First-principles data

[r2SCAN+rVV10 with HSE06 band edges] BiOF(001) [P4/nmm]/BaSnF₆(101̄0) [R3̄] heterostructure: ΔEv (BiOF relative to BaSnF₆) = 3.37 eV